Na₅InO₄ (space group Pmmn, #59) was studied in DFT-r2SCAN, where its cell volume equals 304.1 Å³ and its number of atoms in the cell equals 20.
Within DFT-r2SCAN, Hf₄PdAg (space group P4/mmm, #123) is found to have a unit cell volume (6 atoms) of 119.2 Å³.
SrPtSi₂ (space group R3̄m, #166) was studied in DFT-r2SCAN, where its unit cell volume (hexagonal axes) equals 248.2 Å³, its number of formula units Z equals 3 and its volume per atom equals 20.68 Å³.
Mg3RhAg2 (space group P4/mmm) was studied in DFT-r2SCAN, where its unit cell volume (Z = 1) equals 101.5 Å³ and its volume per atom equals 16.91 Å³.
Within PBE+D3(BJ), rock salt LiBr (space group Fm3̄m, #225) is found to have a volume of the unit cell (8 atoms) of 156.2 Å³.
ScBP₂ (space group P3m1, #156) was studied in DFT-r2SCAN, where its conventional cell volume equals 64.39 Å³ and its number of formula units Z equals 1.
C₁₆H₄F₆P₂O₂ (space group P1̄, #2) was studied in rVV10, where its unit cell volume (Z = 1) equals 352.9 Å³.
NbWMo₂Te₈ (space group Pmm2, #25) was studied in r2SCAN+rVV10, where its volume of the unit cell equals 313.2 Å³ and its number of atoms in the cell equals 12.
Cd₂CrO₄ (space group Fmmm, #69) was studied in CHGNet 0.3.0 (machine-learned potential) (remark: not the ground state; doubtful: it relaxed to a cell whose proportions differ from the given one's by over 8%), where its unit cell volume equals 338.8 Å³ and its number of formula units Z equals 4.
LiGaSiO4 (space group I-4) was studied in DFT-PBE, where its volume of the unit cell equals 171.9 Å³ and its number of formula units Z equals 2.
Within DFT-r2SCAN, NbAsTe (space group Immm) is found to have a unit cell volume of 256.7 Å³ and a number of atoms in the cell of 12.
Eu2STe (space group P4/mmm) was studied in PET-OMat-S (machine-learned potential), where its unit cell volume equals 122.8 Å³ and its number of atoms in the cell equals 4.
Within DFT-HSE06, D03 Fe₃Ga (space group Fm3̄m, #225) (remark: doubtful) is found to have a cell volume of 214.5 Å³ and a number of atoms in the cell of 16.
Within DFT-r2SCAN, HfZr₃C (space group Pm3̄m, #221) is found to have a cell volume V (Z = 1) of 98.28 Å³ and a volume per atom of 19.66 Å³.
Within SevenNet-l3i5+D3(BJ) (machine-learned potential), Cs2NiO2 (space group I4/mmm) is found to have a cell volume of 264.1 Å³ and a number of formula units Z of 2.
ScAgSe2 (space group P212121) was studied in DFT-PBEsol, where its volume of the unit cell equals 340.7 Å³ and its number of atoms in the cell equals 16.